1. GaAl4Ni (P4/mmm), on the lattice of NiAl4Si: GGA-PBEsol lowest optical phonon at the zone centre (negative if imaginary) 149.5 cm⁻¹